{"compound": "La₂CrO₂Se₂", "space_group": "P1̄", "system": "temp. 600 K", "method": "r²SCAN", "size of cubic forces relative to harmonic forces in per cent for classical thermal motion": 25, "percentage contribution of four-phonon processes to the scattering of heat-carrying phonons": 24, "100 × κC/(κP + κC)": 14}
{"compound": "RuOCl₂", "space_group": "Immm", "method": "HSE", "theoretical bandgap [eV]": 2.1}